First-principles data

compound & space group & case & functional & result \\
\hline
sodium cuprate(III) & Pnnm & - & r2SCAN+U & ΔHf -1.1 eV per atom \\
Zn3BeO4 & I-42m & temperature: 300 & Boltzmann equation in the hybrid HSE06 & HSE06-BTE ⟨κl⟩ at 300 K 24.62 W/(m·K); min. principal κL (300 K, BTE, HSE06) 23.63 W/(m·K); κL,max/κL,min at 300 K (HSE06, BTE) 1.06; mode-averaged relative phonon linewidth ⟨Γ/ω⟩ (HSE06 + BTE, 300 K) 0.89 %; coherence (tunnelling) conductivity normalised to total κL at 300 K (HSE06 + BTE) 0.91 % \\